- Ru₆Pa₂P (space group Fm-3m, No. 225): r2SCAN energy above hull 0.0 meV/atom, cohesive energy 6.60 eV/atom, states at Fermi level 0.48 per eV per atom, unenhanced Sommerfeld coefficient 10.17 mJ/(mol K²), density 12.54 g/cm³, formation energy with spin-orbit coupling -0.634 eV/atom
- SrAu3In4 (space group P4/mmm): r2SCAN energy above hull 0.0 meV/atom, cohesive energy 3.23 eV/atom, states at Fermi level 0.37 per eV per atom, unenhanced Sommerfeld coefficient 7.04 mJ/(mol K²), density 9.68 g/cm³, formation energy with spin-orbit coupling -0.534 eV/atom
- Mn₃La₂CaO₉ (space group P-3c1, No. 165): r2SCAN+U energy above hull 0.0 meV/atom, states at Fermi level 0.09 per eV per atom, unenhanced Sommerfeld coefficient 3.1 mJ/(mol K²), density 6.03 g/cm³
- AlTaZrC (space group P-6m2, No. 187): r2SCAN energy above hull 71 meV/atom, cohesive energy 6.88 eV/atom, states at Fermi level 0.40 per eV per atom, unenhanced Sommerfeld coefficient 3.76 mJ/(mol K²), density 8.27 g/cm³, formation energy with spin-orbit coupling -0.671 eV/atom
- Sr3Cu4Zn2 (space group C2/m): r2SCAN energy above hull 25 meV/atom, cohesive energy 2.78 eV/atom, states at Fermi level 0.56 per eV per atom, unenhanced Sommerfeld coefficient 11.79 mJ/(mol K²), density 5.39 g/cm³
- ordered Hf₀.₅Ti₀.₅Au₂ (space group P4/mmm, No. 123): r2SCAN energy above hull 4 meV/atom, cohesive energy 4.66 eV/atom, states at Fermi level 0.41 per eV per atom, unenhanced Sommerfeld coefficient 2.94 mJ/(mol K²), density 15.89 g/cm³, formation energy with spin-orbit coupling -0.574 eV/atom
- YFe2B2C (space group I4/mmm): r2SCAN energy above hull 60 meV/atom, cohesive energy 5.94 eV/atom, states at Fermi level 0.39 per eV per atom, unenhanced Sommerfeld coefficient 5.52 mJ/(mol K²), density 5.71 g/cm³
- SnCaSr (space group P6₃/mmc, No. 194): r2SCAN energy above hull 66 meV/atom, cohesive energy 3.12 eV/atom, states at Fermi level 0.08 per eV per atom, unenhanced Sommerfeld coefficient 0.60 mJ/(mol K²), density 4.09 g/cm³, formation energy with spin-orbit coupling -0.743 eV/atom
- Ga₂IrRhSr (space group P4/nmm, No. 129): r2SCAN energy above hull 29 meV/atom, cohesive energy 4.70 eV/atom, states at Fermi level 0.37 per eV per atom, unenhanced Sommerfeld coefficient 4.35 mJ/(mol K²), density 9.13 g/cm³, formation energy with spin-orbit coupling -0.678 eV/atom
- InAg₂SrSe₄ (space group I-42m, No. 121): r2SCAN+rVV10 energy above hull 28 meV/atom, cohesive energy 3.57 eV/atom, states at Fermi level 0.24 per eV per atom, unenhanced Sommerfeld coefficient 4.56 mJ/(mol K²), density 5.97 g/cm³
- InHf₂ (space group I4/mmm, No. 139): r2SCAN energy above hull 0.0 meV/atom, cohesive energy 5.26 eV/atom, states at Fermi level 0.90 per eV per atom, unenhanced Sommerfeld coefficient 6.39 mJ/(mol K²), density 11.89 g/cm³, formation energy with spin-orbit coupling -0.222 eV/atom
- Sc3Mo2Ge4 (space group Pnma): r2SCAN energy above hull 44 meV/atom, cohesive energy 4.96 eV/atom, states at Fermi level 0.59 per eV per atom, unenhanced Sommerfeld coefficient 12.60 mJ/(mol K²), density 6.59 g/cm³
- NiRhPd2 (space group P4/mmm): r2SCAN energy above hull 77 meV/atom, cohesive energy 4.51 eV/atom, states at Fermi level 1.08 per eV per atom, unenhanced Sommerfeld coefficient 10.20 mJ/(mol K²), density 11.33 g/cm³
- Zn₂PdLaSi (space group Imm2, No. 44): r2SCAN energy above hull 38 meV/atom, cohesive energy 3.78 eV/atom, states at Fermi level 0.44 per eV per atom, unenhanced Sommerfeld coefficient 5.20 mJ/(mol K²), density 7.13 g/cm³
- Ni₄VGe (space group C2/m, No. 12): r2SCAN energy above hull 38 meV/atom, cohesive energy 4.76 eV/atom, states at Fermi level 0.61 per eV per atom, unenhanced Sommerfeld coefficient 8.58 mJ/(mol K²), density 8.83 g/cm³
- AlB2-type scandium diboride (ScB2): r2SCAN energy above hull 0.0 meV/atom, cohesive energy 6.37 eV/atom, states at Fermi level 0.28 per eV per atom, unenhanced Sommerfeld coefficient 2.01 mJ/(mol K²), density 3.67 g/cm³; vs observed: Sommerfeld coefficient 2.199 mJ/(mol K²), density 3.67 g/cm³ (AlB2 type, 298 K)
- Cu₁₂Pt₃Ni (space group P4/mmm, No. 123): r2SCAN energy above hull 16 meV/atom, cohesive energy 4.38 eV/atom, states at Fermi level 0.44 per eV per atom, unenhanced Sommerfeld coefficient 16.6 mJ/(mol K²), density 12 g/cm³, formation energy with spin-orbit coupling -0.099 eV/atom
- AlZnEr (space group P6₃/mmc, No. 194): r2SCAN energy above hull 27 meV/atom, states at Fermi level 0.60 per eV per atom, unenhanced Sommerfeld coefficient 4.26 mJ/(mol K²), density 7.20 g/cm³
- CrNi6Ga (space group P4/mmm): r2SCAN energy above hull 9 meV/atom, cohesive energy 4.41 eV/atom, states at Fermi level 0.91 per eV per atom, unenhanced Sommerfeld coefficient 17.12 mJ/(mol K²), density 8.97 g/cm³
- La2ScIn2 (space group P4/mbm): r2SCAN energy above hull 56 meV/atom, cohesive energy 3.84 eV/atom, states at Fermi level 0.56 per eV per atom, unenhanced Sommerfeld coefficient 6.65 mJ/(mol K²), density 5.87 g/cm³
- In₂IrSr₂ (space group C2/m, No. 12): r2SCAN energy above hull 42 meV/atom, cohesive energy 3.59 eV/atom, states at Fermi level 0.56 per eV per atom, unenhanced Sommerfeld coefficient 6.55 mJ/(mol K²), density 6.85 g/cm³, formation energy with spin-orbit coupling -0.477 eV/atom
- Au₅Ni (space group Cmmm, No. 65): r2SCAN energy above hull 66 meV/atom, cohesive energy 3.56 eV/atom, states at Fermi level 0.43 per eV per atom, unenhanced Sommerfeld coefficient 6.06 mJ/(mol K²), density 17.61 g/cm³, formation energy with spin-orbit coupling 0.054 eV/atom
- Cu₄Rh₂Sr (space group I4/mmm, No. 139): r2SCAN energy above hull 86 meV/atom, cohesive energy 4.08 eV/atom, states at Fermi level 0.50 per eV per atom, unenhanced Sommerfeld coefficient 8.26 mJ/(mol K²), density 8.55 g/cm³
- ZnMoTa₂ (space group P4/mmm, No. 123): r2SCAN energy above hull 74 meV/atom, cohesive energy 5.85 eV/atom, states at Fermi level 0.31 per eV per atom, unenhanced Sommerfeld coefficient 2.92 mJ/(mol K²), density 13.32 g/cm³, formation energy with spin-orbit coupling -0.105 eV/atom
- cubic perovskite barium plumbate (BaPbO3): r2SCAN energy above hull 19 meV/atom, cohesive energy 4.57 eV/atom, states at Fermi level 0.10 per eV per atom, unenhanced Sommerfeld coefficient 1.15 mJ/(mol K²), density 8.24 g/cm³, formation energy with spin-orbit coupling -1.846 eV/atom; vs observed: density 8.3 g/cm³ (perovskite); BaPbO3 (phase not stated): Sommerfeld coefficient 0.6 mJ/(mol K²) (oxygen-deficient, n-type)
- Co₂CaN₂ (space group I4/mcm, No. 140): r2SCAN energy above hull 129 meV/atom, cohesive energy 4.52 eV/atom, states at Fermi level 0.18 per eV per atom, unenhanced Sommerfeld coefficient 2.15 mJ/(mol K²), density 4.51 g/cm³
- PbCuGd (space group P6₃mc, No. 186): r2SCAN energy above hull 19 meV/atom, cohesive energy 4.05 eV/atom, states at Fermi level 0.11 per eV per atom, unenhanced Sommerfeld coefficient 0.81 mJ/(mol K²), density 10.38 g/cm³, formation energy with spin-orbit coupling -0.489 eV/atom
- FeRh4Al5 (space group P4/mmm): r2SCAN energy above hull 10 meV/atom, cohesive energy 5.41 eV/atom, states at Fermi level 0.23 per eV per atom, unenhanced Sommerfeld coefficient 5.5 mJ/(mol K²), density 7.79 g/cm³
- CaMgP (space group I4/mmm): r2SCAN energy above hull 52 meV/atom, cohesive energy 3.38 eV/atom, states at Fermi level 0.09 per eV per atom, unenhanced Sommerfeld coefficient 0.63 mJ/(mol K²), density 2.49 g/cm³
- Al₇PtSr₂ (space group P-4m2, No. 115): r2SCAN energy above hull 87 meV/atom, cohesive energy 3.89 eV/atom, states at Fermi level 0.34 per eV per atom, unenhanced Sommerfeld coefficient 8.0 mJ/(mol K²), density 4.38 g/cm³, formation energy with spin-orbit coupling -0.440 eV/atom
- Ni₁₄MoNb (space group P4/mmm, No. 123): r2SCAN energy above hull 43 meV/atom, cohesive energy 4.87 eV/atom, states at Fermi level 1.00 per eV per atom, unenhanced Sommerfeld coefficient 37.6 mJ/(mol K²), density 9.40 g/cm³
- Ga₃Pt₁₂Cr (space group P4/mmm, No. 123): r2SCAN energy above hull 19 meV/atom, cohesive energy 5.44 eV/atom, states at Fermi level 0.90 per eV per atom, unenhanced Sommerfeld coefficient 34.1 mJ/(mol K²), density 18.12 g/cm³, formation energy with spin-orbit coupling -0.399 eV/atom